With BEEF-vdW, we obtain for ThO in Fm-3m (compare: mixture) an E_f (BEEF-vdW) of -2.621 eV per atom, a σ(ΔE_f) over the BEEF-vdW ensemble of 0.283 eV per atom, a spread in the energy relative to the mixture of competing phases of 69 meV atom⁻¹ and a fraction of the ensemble in which it is lower in energy than the mixture of competing phases of 0.0 %.
Calculations on SrAl2 in I41/amd (compare: structure) with BEEF-vdW yield an E_f (BEEF-vdW) of -0.198 eV per atom, a σ(ΔE_f) over the BEEF-vdW ensemble of 0.191 eV per atom, an ensemble spread of the energy difference from the lower-energy structure in the trial report of 50 meV atom⁻¹ and an ensemble fraction with E < E(lower structure reported in the trial) of 12 %.
Calculations on NiCoCa2Si6 in No. 38 (compare: mixture) with BEEF-vdW yield an E_f (BEEF-vdW) of -0.425 eV per atom, a σ(ΔE_f) over the BEEF-vdW ensemble of 0.103 eV per atom, a spread in the energy relative to the mixture of competing phases of 28 meV atom⁻¹ and a fraction of the ensemble in which it is lower in energy than the mixture of competing phases of 42 %.
With BEEF-vdW, we obtain for LiCu2Sn in P63/mmc (compare: mixture) an E_f (BEEF-vdW) of -0.172 eV per atom, a σ(ΔE_f) over the BEEF-vdW ensemble of 0.053 eV per atom, a spread in the energy relative to the mixture of competing phases of 20 meV atom⁻¹ and a fraction of the ensemble in which it is lower in energy than the mixture of competing phases of 47 %.